Computed values

Ni2Tl2O5 [P4/mmm, #123] | r2SCAN+U | field gradient Vzz (Ni): 4.05 ×10²¹ V/m² | field gradient's asymmetry (Ni): 0.00 | quadrupole coupling size (Ni): 15.9 MHz | highest NQR line (Ni): 7.93 MHz
ScBiS3 [P21/m, #11], (10-2) facet, terminated by S (out of ScS) over BiS, Sc (out of ScS) and S | r2SCAN+rVV10 | tensile surface stress averaged over directions: 0.4 N/m
Ta2Zn3O8 [C2/c, #15], T = 300 K | r²SCAN | lattice thermal conductivity (a): 6.3 W/(m K) | lattice thermal conductivity (b): 5.4 W/(m K) | lattice thermal conductivity (c): 5.6 W/(m K)
T′-CuLa2O4, La 3d5/2 XPS peak | HSE | binding energy from the valence band top: 826.54 eV
Cr3NaS5 [C2/m, #12] | r²SCAN | magnetic moment: 0.00 μB per atom
ZnRb2GeSe4 [I-42m, #121] | HSE | calculated band gap: 2.84 eV
PbSnSb2O4ICl [Amm2, #38], (1+1) SL | HSE | volume: 21.3 Å³ per atom
GaCdAgTe3 [I-42d, #122] | r2SCAN+rVV10 | calculated least direct gap: 0.76 eV
ZrEuSe3 [Pnma, #62], niobium dissolved at low concentration | r²SCAN (remark: it replaces Zr; with a chemical potential of -3.01 eV for the replaced atom) | heat of solution from its element: -0.72 eV
Ti3C2O [C2/m, #12] | r²SCAN | superconducting temperature at other mu star (0.10): 1.4 K | superconducting temperature at other mu star (0.16): 0.15 K
anti-ReO3-type Na3N | r2SCAN+rVV10 | mean Bader basin volume (Na): 16.3 Å³ | mean Bader basin volume (N): 54.6 Å³
Mn3ZnCaSi5O15 [P-1, #2] | r2SCAN+U | electron mass (at 11° from the normal to the ab plane): 0.44 m_e | electron mass (at 23° from [1−10]): 0.46 m_e | electron mass (at 18° from [110]): 0.47 m_e
InCuHf [P63mc, #186] | DFT-LDA (remark: doubtful: it includes the strain energy of another functional's geometry) | formation energy: -0.22 eV per atom
VLaOSe2 [C2/m, #12], (100) facet, terminated by a half layer of Se over Se and 2 V | r²SCAN | work function: 5.07 eV
Tm3As2S3 [I4/mmm, #139], wavelength: 1064, thickness: 10 | r2SCAN, for the best-conducting or the mean polarisation (remark: above a zero of ε1 at 2.29 eV that is too damped to count) | energy of the lowest plasmon for the best-conducting or the mean polarisation: 18.66 eV
Sn2GaNi4Sb [I4/mmm, #139] | PET-OMat-S (machine-learned potential) (remark: without LO-TO splitting) | highest zone-center phonon: 228 cm⁻¹